Within MACE-MPA-0 (machine-learned potential), Li7 S6 Ta1 (space group R3) is found to have a unit cell volume (hexagonal axes, 42 atoms) of 744.6 Å³ and a volume per atom of 17.73 Å³.
Within r2SCAN, O2 Si1 (space group P-421m) is found to have a volume of the conventional unit cell (Z = 10) of 585.6 Å³.
half-Heusler ScPdSb was studied in r2SCAN, where its cell volume V (Z = 4) equals 255.1 Å³.
Within r2SCAN, CsCrSO6 (space group P312) is found to have a volume of the conventional unit cell of 131.0 Å³ and a number of formula units Z of 1.
Sn6SSe2Te3 (space group C2/m) was studied in PET-OMat-S (machine-learned potential), where its unit cell volume equals 713.0 Å³, its number of formula units Z equals 2 and its volume per atom equals 29.71 Å³.
Within PBE, Ge1 Pb1 Se4 (space group Cmmm) is found to have a unit cell volume of 341.5 Å³ and a number of atoms in the cell of 12.
Within r²SCAN+D3(BJ)-ATM, C6H5I2N (space group P212121) is found to have a volume of the conventional unit cell (56 atoms) of 814.0 Å³ and a volume per atom of 14.54 Å³.
Within PBEsol, rhombohedral MoB2 is found to have a volume of the conventional unit cell (hexagonal axes) of 162.1 Å³ and a number of atoms in the cell of 18.